Computed values

Formula, Symmetry, System, Theory, Result
orthorhombic AlGa3NAs3, #25, -, r2SCAN+SOC, volume 19 Å3/atom
monoclinic U2ScTl3Se6, #12, -, HSE06 hybrid DFT, calculated band gap 1.3 eV
ZnMn5Cl12, C2/m, -, r2SCAN+U+rVV10 shifted to the HSE06 gap, refractive index at 589 nm normal to the ab plane 1.82; refractive index for 589 nm light polarised parallel to the a-axis 1.87; refractive index along the b axis at 589 nm 1.87
orthorhombic InCuTeS, #24, electron carriers, HSE06 with spin–orbit coupling, Seebeck coefficient S at T = 300 K and doping concentration 1e+18 cm⁻³ -217 uV/K; Seebeck coefficient S at T = 300 K and doping concentration 1e+19 cm⁻³ -77 uV/K; Seebeck coefficient S at T = 300 K and doping concentration 1e+20 cm⁻³ -25 uV/K